Within r2SCAN+D3(BJ), Cd2Zn3Ga3 (R32, rhombohedral) is found to have a cell volume (hexagonal axes, 24 atoms) of 417.7 Å³ and a volume per atom of 17.40 Å³. Within DFT (LDA), PbSi2 (P3m1) is found to have a cell volume (6 atoms) of 152.0 Å³. Within r2SCAN+rVV10, vacancy-ordered double perovskite Rb2HfCl6 (Fm-3m) is found to have a cell volume (36 atoms) of 1009 Å³ and a volume per atom of 28.02 Å³. Within DFT (PBEsol), PbTa5C3Ge3 (P3m1, trigonal) is found to have a cell volume (Z = 1) of 212.5 Å³ and a volume per atom of 17.71 Å³. Within r2SCAN+D3(BJ), Zr4O4Te3S (I4mm) is found to have a cell volume of 456.7 Å³, a number of atoms in the cell of 24 and a volume per atom of 19.03 Å³. MnCu2 (P-3m1) was studied in DFT (LDA), where its cell volume equals 31.79 Å³, its number of atoms in the cell equals 3 and its volume per atom equals 10.60 Å³. Ni8N (Fm-3m, cubic) was studied in DFT (PBEsol), where its cell volume (36 atoms) equals 360.8 Å³. Within DFT (r2SCAN), SrPtN (P4/mmm, tetragonal) is found to have a cell volume (3 atoms) of 57.03 Å³. Within r2SCANh, AgPS3 (C2/m) is found to have a cell volume (20 atoms) of 446.4 Å³ and a volume per atom of 22.32 Å³. InGaS2 (P-3m1, trigonal) was studied in PBE+D3(BJ), where its cell volume (16 atoms) equals 381.1 Å³ and its volume per atom equals 23.82 Å³. Lu2CoZrO6 (Fm-3m, cubic) was studied in r2SCAN+rVV10 (remark: doubtful), where its cell volume equals 484.1 Å³ and its number of formula units Z equals 4. Within SevenNet-l3i5 (machine-learned potential), Cs2GeF6 (Fm-3m) is found to have a cell volume (Z = 4) of 774.7 Å³.